Simulation summary

DFT-HSE06 predicts that nitrogen at the oxygen position in Mg2(BO3)F in Pnma, #62 (Wyckoff 4c, x = 0.24, y = 0.25, z = 0.0) has a transition level above valence band (0/-1) of 2.88 eV and a transition level below conduction band (0/-1) of 3.66 eV.
DFT-r2SCAN gives La2AuGa in P4/mmm, #123 a formation energy of -0.73 eV per atom.
DFT-r2SCAN gives YbPd(CO3)2 in P-1, #2 a states at the Fermi level of 0.50 per eV per atom.
DFT-PBEsol predicts that Pb3CdSeTe3 in Amm2, #38 (remark: without LO-TO splitting) has a highest zone-center phonon frequency of 128 cm⁻¹.
DFT-r2SCAN gives HfTaNb3 in Cmcm, #63 a volume of 18.8 Å³ per atom.
DFT-r2SCAN predicts that Sc2Ir5InB2 in P4/mbm (remark: metallic, and in good metals electrons carry most of the heat) has a bulk over shear modulus of 2.20, a longitudinal sound speed of 5.16 km/s, a transverse sound speed of 2.75 km/s, a mean sound speed of 3.07 km/s, a Debye temperature of 379 K and a minimum lattice thermal conductivity of 1.0 W/(m K).
r2SCAN+rVV10 with HSE06 band edges gives a cubic lithium bromide (100)/β-In2S3(001) heterostructure a valence offset (film less substrate) of -0.570 eV and a conduction offset (film less substrate) of 3.63 eV.
AMSET (on r2SCAN's bands) gives bismuth tetroxide (BiO2) in C2/c, #15 a mobility of electrons in the photodiode of 21.5 cm²/(V s) and a mobility of holes in the photodiode of 2.7 cm²/(V s).
r2SCAN with spin–orbit coupling predicts that BaNi2S4 in P21/m (remark: The undoped crystal's own electrons and holes change the coefficient by 10 μV/K or more up to 10¹⁸ per cm³ at 600 K and up to 10²⁰ at 900 K, and the second set's often at heavier doping and lower temperature too. Those values, of which some even have their sign reversed, hang on the gap, and on giving electrons and holes the same relaxation time. r2SCAN usually makes a gap too narrow. HSE06 gives these bands a gap of 1.95 eV) has a undoped conductivity over relaxation time (600 K) of 0.0058 ×10¹⁸ per Ω m s and a undoped conductivity over relaxation time (900 K) of 0.12 ×10¹⁸ per Ω m s.
vdW-DF-cx predicts that orthorhombic YFO in Pnma, #62 has a spin moment of Fe of 3.49 μB.
DFT-r2SCAN predicts that Sb substituting for Sn (site 3 of 5) in Si6GeSn5 in Cm (1 in 15) has a lattice constant a of 11.61 Å, a lattice constant b of 4.194 Å, a lattice constant c of 13.82 Å, a mean distance from the doped site to its 4 nearest neighbours of 2.708 Å and a change in volume per atom of 0.192 %.
DFT-r2SCAN predicts that NiRh4Ir7 in P-1 has a states at Fermi level with spin-orbit coupling of 1.18 per eV per atom and a cohesive energy with spin-orbit coupling of 5.85 eV/atom.
DFT-r2SCAN predicts that Mg4Rh3Pt in I4/mmm, #139 has a resistivity times mean free path along worst axis of 10.5 ×10⁻¹⁶ Ω m².
DFT-r2SCAN gives CaCu2F6 in C2/m, #12 a volume of 13.5 Å³ per atom.
DFT-r2SCAN predicts that Mg2CdZnTe4 in Cm, #8 (+0.75% [010] uniaxial strain) has a lowest optical phonon at the zone centre (negative if imaginary) of 36.22 cm⁻¹, a mean electronic relative permittivity of 6.121 and a long-wavelength refractive index (mean over directions) of 2.474.
DFT-HSE06 predicts that NbW3(PO4)6 in P1, #1 has a sizes of the largest moments within atomic spheres (W) of 1.41 μB.
r2SCAN with HSE06 band edges predicts that Cl on S's site in Sr(SCN)2 in C2/c has a zero phonon line (electron capture at charge +1) of 3.10 eV and a classical barrier to nonradiative capture (electron capture at charge +1) of 0.04 eV.
r2SCAN+U predicts that CsCr(CO3)2 in R-3, #148 (at T = 300 K) has a cubic forces at classical thermal displacements percent of harmonic of 13, a four phonon percent of heat carrying phonons scattering of 14 and a tunnelling percent of conductivity of 5.
r2SCAN+rVV10 gives CaGaSb in Cmcm a sunlight absorbed by an opaque piece of 59 %, a daylight through a 10 nm film of 25 %, a width of hyperbolic range of 0.00 eV and a mean interband ε2 from 800 to 2500 nm of 3.9.
DFT-r2SCAN predicts that MgV4Rh5 in P4/mmm (remark: metallic, and in good metals electrons carry most of the heat) has a bulk over shear modulus of 2.18, a longitudinal sound speed of 5.97 km/s, a transverse sound speed of 3.18 km/s, a mean sound speed of 3.56 km/s, a Debye temperature of 441 K and a minimum lattice thermal conductivity of 1.2 W/(m K).
DFT-r2SCAN gives Ru2VGe in Fm-3m a shear modulus of 120 GPa, a Young's modulus of 311 GPa, a Poisson ratio of 0.30, a density of 10.1 g/cm³, a hydrostatic bulk modulus of 258 GPa and a universal anisotropy index of 0.00.
r2SCAN+DMFT at 600 K with a fixed double counting, paramagnetic predicts that Fe3Al in Fm-3m has a paramagnet's gap by DMFT of 0.0 eV, a largest instantaneous local moment along one axis by DMFT of 2.55 μB and a paramagnet's largest lasting local moment along one axis by DMFT of 2.21 μB. Experiment gives Fe3Al (Fm-3m) a band gap of 0 eV (metallic, no gap).
r2SCAN+rVV10 with HSE06 band edges gives a vacant gold site in gold monochloride (AuCl) in I41/amd, #141 (remark: further charges may be stable) a transition level above valence band (0/-1) of 0.27 eV and a transition level below conduction band (0/-1) of 1.88 eV.
PBEsol+DMFT predicts that YV2Pd9 in P4/mmm, #123 has a largest lasting moment of a d shell in the paramagnet of 1.487 μB and a largest instantaneous moment of a d shell of 2.327 μB.